First-principles data

PBEsol predicts that HfSi4C3Ge2 (P3m1, #156) has a unit cell volume of 137.2 Å³, a number of formula units Z of 1 and a volume per atom of 13.72 Å³. r2SCAN gives BeCdPb2As4 (C2) a conventional cell volume (16 atoms) of 424.5 Å³ and a volume per atom of 26.53 Å³. PET-MAD-S 1.6 (machine-learned potential) predicts that intermetallic KYPt2Bi2 (Pmm2, #25) has a unit cell volume of 160.8 Å³, a number of formula units Z of 1 and a volume per atom of 26.80 Å³. rigid-ion Morse (force field) gives thortveitite (scandium disilicate) (C2/m, #12) a volume of the unit cell of 256.5 Å³ and a number of atoms in the cell of 22.